Calculated properties

According to DFT-HSE06, AcAgOSe [P4/nmm] has a lowest optical phonon at the zone centre (negative if imaginary) of 42.92 cm⁻¹.
According to MACE-MPA-0 (machine-learned potential), tetragonal ScIrCo2 [P4/mmm, no. 123] has a lowest optical phonon at the zone centre (negative if imaginary) of 74.48 cm⁻¹.
At the DFT-PBEsol level, orthorhombic BeZn3S2Se2 [Cmm2, no. 35] ((001)-plane biaxial strain: +1%, cell clamped out of plane) shows a lowest optical phonon at the zone centre (negative if imaginary) of 79.79 cm⁻¹, a mean electronic relative permittivity of 6.463 and a long-wavelength refractive index (mean over directions) of 2.542.
At the vdW-DF-C09 level, monoclinic BiSI (bismuth sulfoiodide) [P21/m, no. 11] (constrained to the BiSBr lattice) shows a lowest optical phonon at the zone centre (negative if imaginary) of 46.82 cm⁻¹.
At the DFT-r2SCAN level, Co5Pt [Cmmm] shows a lowest optical phonon at the zone centre (negative if imaginary) of 132.2 cm⁻¹.
At the DFT-PBEsol level, tetragonal ZrGeO4 (zirconium germanate) [I41/a, no. 88] ((100) plane strained biaxially by +1.6%) shows a lowest optical phonon at the zone centre (negative if imaginary) of 156.9 cm⁻¹.
At the DFT-PBEsol level, tetragonal TiRhAg2Al8 [P422, no. 89] shows a lowest optical phonon at the zone centre (negative if imaginary) of -33.53 cm⁻¹.
According to rVV10, trigonal HfZrS2Te2 [P-3m1, no. 164] ((0001)-plane biaxial strain: +1.5%, cell clamped out of plane) has a lowest optical phonon at the zone centre (negative if imaginary) of 23.55 cm⁻¹.
At the DFT-PBEsol level, PbZn4S4Te [R3m] (on the lattice of CdZn4S4Te) shows a lowest optical phonon at the zone centre (negative if imaginary) of -35.75 cm⁻¹.
According to Stillinger-Weber (force field), Cd3Hg2SeTe4 [R3m] (-1.6% biaxial strain in the (10-10) plane) has a lowest optical phonon at the zone centre (negative if imaginary) of 25.83 cm⁻¹.
According to DFT-PBEsol, monoclinic CsLiSnBr4Cl2 [C2, no. 5] ((001) plane strained biaxially by -2%) has a lowest optical phonon at the zone centre (negative if imaginary) of 29.78 cm⁻¹.
At the HISS level, orthorhombic ScHgGaAl [Pmmm, no. 47] shows a lowest optical phonon at the zone centre (negative if imaginary) of 82.50 cm⁻¹.
According to DFT-r2SCAN, trigonal RbMgCrF6 [P312, no. 149] has a lowest optical phonon at the zone centre (negative if imaginary) of 81.06 cm⁻¹.
According to PET-MAD-S 1.6 (machine-learned potential), tetragonal SrLaSi4 [I-4m2, no. 119] has a lowest optical phonon at the zone centre (negative if imaginary) of 112.3 cm⁻¹.
According to DFT (LDA), rhombohedral SrTiN2 [R-3m, no. 166] has a lowest optical phonon at the zone centre (negative if imaginary) of -92.64 cm⁻¹.
At the DFT-r2SCAN level, cubic ScTiRuFe [F-43m, no. 216] (remark: doubtful) shows a lowest optical phonon at the zone centre (negative if imaginary) of 180.9 cm⁻¹.
According to DFT-r2SCAN, Pb2Sb2O7 [C2/m] has a lowest optical phonon at the zone centre (negative if imaginary) of 51.39 cm⁻¹, a mean electronic relative permittivity of 4.354 and a long-wavelength refractive index (mean over directions) of 2.087.
According to HSE06+D3, C3IN [P21/m] (on the lattice of C3BrN) has a lowest optical phonon at the zone centre (negative if imaginary) of 32.32 cm⁻¹.
According to DFT-HSE06, trigonal La3In2Ga [P-3m1, no. 164] (uniaxially strained by -1.5% along [11-20]) has a lowest optical phonon at the zone centre (negative if imaginary) of 61.77 cm⁻¹.
At the PET-OMat-S (machine-learned potential) level, tetragonal Na2SiMoN4 [I-4, no. 82] shows a lowest optical phonon at the zone centre (negative if imaginary) of 132.4 cm⁻¹.
At the r2SCAN+D3(BJ) level, BiRhI6 [C2] shows a lowest optical phonon at the zone centre (negative if imaginary) of 18.74 cm⁻¹.
At the DFT-PBEsol level, Cs2PoI6 [I4/m] shows a lowest optical phonon at the zone centre (negative if imaginary) of 11.56 cm⁻¹, a mean electronic relative permittivity of 5.489 and a long-wavelength refractive index (mean over directions) of 2.343.
At the HSE06+D3 level, urea (CH4N2O) [P-421m, no. 113] (pressure: 4 GPa) shows a lowest optical phonon at the zone centre (negative if imaginary) of -43.85 cm⁻¹.
According to DFT (LDA), tetragonal Sc2RuCo [P4/mmm, no. 123] has a lowest optical phonon at the zone centre (negative if imaginary) of 145.7 cm⁻¹.